r²SCAN predicts that α-Rh<sub>2</sub>O<sub>3</sub> (at 600 kelvin) has a lattice thermal conductivity of 27 W/(m K), an isotopically pure lattice thermal conductivity of 27 W/(m K), a lattice thermal conductivity in 100 nm grains of 15 W/(m K), a lattice thermal diffusivity of 7.5 mm²/s, an isochoric heat capacity of 3.57 MJ/(m³ K) and a heat capacity weighted anharmonic linewidth percent of frequency of 0.92.
HSE06 gives W<sub>2</sub>IrCu in Cmmm, No. 65 (remark: doubtful) a mean Fermi velocity of 6.167 10⁵ m/s.
HSE06 + SOC predicts that conduction-band electrons in SrZrV<sub>2</sub>O<sub>8</sub> in P-3m1, No. 164 has a highest power factor over relaxation time (300 K) of 10 ×10¹⁰ W/(m K² s), a highest power factor over relaxation time (600 K) of 25 ×10¹⁰ W/(m K² s) and a highest power factor over relaxation time (900 K) of 36 ×10¹⁰ W/(m K² s).
PET-OMat-S (machine-learned potential) predicts that Mn<sub>3</sub>Si in Fm-3m, No. 225 (under uniaxial strain of -3.6% in the [001] direction, other dimensions fixed) has an energy relative to the unstrained cell of 16.56 meV/atom and a uniaxial stress, positive in tension of -14.00 GPa.
r²SCAN gives Ti<sub>4</sub>WIr in P-3m1, No. 164 a formation energy of -0.4 eV/atom.
r²SCAN gives Al3OF7 in Pmn21 a volume of 9 Å³/atom.
r2SCAN with HSE06 band edges gives scandium on the calcium site (ScCa) in cotunnite-type CaH<sub>2</sub> in Pnma, No. 62 (in the growth limit that most favours this defect) (remark: further charges may be stable) a formation energy with Fermi level in mid gap of -0.19 eV.
r²SCAN predicts that Y<sub>4</sub>TlIn<sub>3</sub> in P4/mmm, No. 123 has a states at Fermi level with spin-orbit coupling of 0.54 per eV per atom.